Compound; Symmetry; Method; Formation energy [eV/atom]
tetragonal NaK5O2Se; P4/mmm; r2SCAN+rVV10; -1.2